Ba4PdO6 (R-3c) was studied in DFT-r2SCAN, where its ΔEf equals -2.32 eV/atom.